MnH2F3(HF2) (C2, no. 5) by r2SCAN+U+rVV10 => theoretical band gap 4.08 eV
Li3Ge4Cl11 (C2, no. 5), gap: HSE06, wavelength: 589, thickness: 500 by r2SCAN+D4 with independent particles and HSE06's gap => spread of the onset of absorption between polarisations 0.72 eV, absorption coefficient at 589 nm 0.00 per μm, electronic permittivity by independent particles 4.01, Abbe number 10.7
ordered Rb0.5K0.5SiH3 (R-3m, no. 166) by DFT (r2SCAN) => volume 19.5 Å³/atom
TiSnF8 (Cmmm), sheet, 2 layers by PET-OMAD-S+D3(BJ) (machine-learned potential) => cleavage energy 0.34 J/m2
CaAl2Se4 (I-4, no. 82) by HSE06@PBE => theoretical smallest direct gap 3.901 eV
Li2V5O12 (P1, no. 1) by r2SCAN+U => density 2.90 g/cm³, energy above competing phases 74 meV/atom
Ge2Sb2Se5 (P-3m1, no. 164), 2D slab, 1 layer by DFT-LDA => cleavage energy 0.27 J/m2
CsF3 (Pa-3, no. 205) by r2SCAN with independent particles and HSE06's gap, at 589 nm => birefringence at 589 nm, if that lies below the direct gap 0.000, refractive index at 589 nm, if that lies below the direct gap 1.66
ordered Hf0.75Zr0.25N (Pm-3m, no. 221), on the lattice of Hf3TiN4 by DFT (PBEsol) => mean distance to the nearest neighbour 2.222 Å, mean distance from the Zr site to its 6 nearest neighbours 2.222 Å
Tl3OBr (P6_3/mmc, no. 194) by r2SCAN+rVV10, averaged at 300 K => mean hole mass 0.43 mₑ
MnV5O6 (P-3m1), transition: Curie by r2SCAN+U fit to orders, Monte Carlo => Curie temperature by the fit to orders 432 K
Ce2MgOs (P4/mmm, no. 123) by DFT (r2SCAN) => density 8.45 g/cm³, cohesive energy 4.53 eV/atom, states at Fermi level 1.62 per eV per atom